hexagonal YMnO₃ (P6₃cm, hexagonal)
functional: HSE06+D3
cell volume (30 atoms): 362.4 Å³
volume per atom: 12.08 Å³

monoclinic NaGaAs (C2/m, monoclinic)
functional: HSE06 hybrid DFT
cell volume (Z = 4): 281.0 Å³